Computed values

compound; symmetry; functional; result; experiment
BiPdSe; P213; r²SCAN; "density 9.55 g cm⁻³; ΔE vs. competing phases -25 meV atom⁻¹; energy of cohesion 3.38 eV per atom; density of states at the Fermi energy 0.39 per eV per atom"; density 9.86 g/cm³ (padmaite)
V(HF2)F2; C2/m; r²SCAN; "density 2.80 g cm⁻³; energy of cohesion 4.46 eV per atom"; -
BeMnAl2O6; Pmn21; r2SCAN+U; "density 4.13 g cm⁻³; ΔE vs. competing phases 26 meV atom⁻¹"; -
LuIr3; Pm-3m; GGA-PBE; "density 19.24 g cm⁻³; ΔE vs. competing phases 128 meV atom⁻¹; energy of cohesion 7.01 eV per atom; density of states at the Fermi energy 1.22 per eV per atom"; -
Ni4GeSi; Pmc21; r²SCAN; "density 8.35 g cm⁻³; ΔE vs. competing phases 5 meV atom⁻¹; energy of cohesion 4.92 eV per atom; density of states at the Fermi energy 0.48 per eV per atom"; -
Nb5Ge2B; I4/mcm; r²SCAN; "density 8.29 g cm⁻³; ΔE vs. competing phases 71 meV atom⁻¹; energy of cohesion 6.31 eV per atom; density of states at the Fermi energy 0.46 per eV per atom"; -
EuCu2Al2; I4/mmm; r²SCAN; "density 6.09 g cm⁻³; ΔE vs. competing phases 32 meV atom⁻¹; energy of cohesion 3.75 eV per atom; density of states at the Fermi energy 0.84 per eV per atom"; -
PdReCl6; R-3; r2SCAN+rVV10; "density 4.63 g cm⁻³; ΔE vs. competing phases 97 meV atom⁻¹; energy of cohesion 3.27 eV per atom"; -
Sr3SCl4; P63mc; r²SCAN; "density 3.00 g cm⁻³; ΔE vs. competing phases 57 meV atom⁻¹; energy of cohesion 4.39 eV per atom"; -
K3ZrBBr10; R3c; r²SCAN; "density 3.06 g cm⁻³; ΔE vs. competing phases 19 meV atom⁻¹; energy of cohesion 3.37 eV per atom"; -
NaMn2O4; Pm; r2SCAN+U; density 4.69 g cm⁻³; -
Y2Ti3MoO12; P21/c; r²SCAN; "density 4.93 g cm⁻³; ΔE vs. competing phases 2 meV atom⁻¹; energy of cohesion 6.72 eV per atom"; -
RbAuCl3; C2/m; optB86b-vdW; "density 4.49 g cm⁻³; ΔE vs. competing phases 1 meV atom⁻¹"; -
half-Heusler magnesium silver antimonide; -; GGA-PBE; "density 5.59 g cm⁻³; ΔE vs. competing phases 37 meV atom⁻¹; energy of cohesion 2.44 eV per atom"; -
YbScS2; R-3m; r²SCAN; "density 6.08 g cm⁻³; energy of cohesion 5.28 eV per atom; density of states at the Fermi energy 0.44 per eV per atom"; -
RbPb2Cl5; I4/mcm; r2SCAN+rVV10; "density 5.06 g cm⁻³; ΔE vs. competing phases 6 meV atom⁻¹; energy of cohesion 3.39 eV per atom"; RbPb2Cl5 (monoclinic, P21/c): density 5.041 g/cm³
lanthanum aluminum germanide; I41md; GGA-PBE; "density 5.58 g cm⁻³; ΔE vs. competing phases -63 meV atom⁻¹; energy of cohesion 4.51 eV per atom; density of states at the Fermi energy 0.16 per eV per atom"; -
BaCa2Zr2O7; Cmc21; r²SCAN; "density 4.93 g cm⁻³; ΔE vs. competing phases 46 meV atom⁻¹; energy of cohesion 6.61 eV per atom"; -
La3CeO4Cl4; P4mm; r2SCAN+D3; "density 5.49 g cm⁻³; ΔE vs. competing phases -4 meV atom⁻¹"; -
BaAu2Si2; I4/mmm; GGA-PBEsol; "density 9.47 g cm⁻³; density of states at the Fermi energy 0.38 per eV per atom"; -
LuWSe2Br3; P3; r2SCAN+rVV10; "density 6.51 g cm⁻³; ΔE vs. competing phases 19 meV atom⁻¹; energy of cohesion 4.68 eV per atom"; -
Cs2ZnBrF3; P4mm; r2SCAN+rVV10; "density 4.83 g cm⁻³; ΔE vs. competing phases 79 meV atom⁻¹; energy of cohesion 3.59 eV per atom"; -
CaTcO3; R-3c; r²SCAN; "density 5.29 g cm⁻³; energy of cohesion 5.78 eV per atom"; -
orthorhombic bismuth ferrite; -; r2SCAN+U; "density 8.64 g cm⁻³; ΔE vs. competing phases 23 meV atom⁻¹"; BiFeO3 (R3c): density 8.4 g/cm³